Calculated properties

plutonium manganese silicide (PuMn2Si2) (I4/mmm, #139) by CHGNet 0.3.0 (machine-learned potential) => unit-cell volume 148.5 Å³, number of atoms in the cell 10
lanthanum magnesium sulfide (La2MgS4) (Fd-3m, #227) by HSE06 => unit-cell volume (Z = 8) 1573 Å³
Sr2YScAg4Zn4 (C2/m) by PET-OMat-S (machine-learned potential) => unit-cell volume (24 atoms) 559.7 Å³
ordered Cd0.5Zn0.5Se0.5Te0.5 (Pmm2, #25) by r²SCAN => unit-cell volume 114.6 Å³, number of atoms in the cell 4
LiAgF2 (R-3m) by SevenNet-0+D3(BJ) (machine-learned potential) => unit-cell volume (hexagonal axes) 144.8 Å³, number of atoms in the cell 12
germanium(IV) sulfide (GeS2) (P4_12_12, #92) by LDA => unit-cell volume 261.6 Å³, number of atoms in the cell 12
ZrNi4Cd intermetallic (F-43m, #216) by r²SCAN => unit-cell volume 319.0 Å³, number of formula units Z 4, volume per atom 13.29 Å³
thorium carbide (ThC4) (C2/m, #12) by r²SCAN => unit-cell volume 242.0 Å³, number of atoms in the cell 20
calcium zinc fluoride (CaZnF5) (C2/c, #15) by r²SCAN => unit-cell volume (Z = 4) 398.2 Å³
cerium thorium oxide (CeThO4) (Fd-3m, #227) by r²SCAN => unit-cell volume 1348 Å³, number of atoms in the cell 96
TbInSiO5 (C2/c) by r²SCAN => unit-cell volume 850.6 Å³, number of atoms in the cell 64, volume per atom 13.29 Å³
Na2Ti2O5 (C2/m) by r²SCAN => unit-cell volume (18 atoms) 242.6 Å³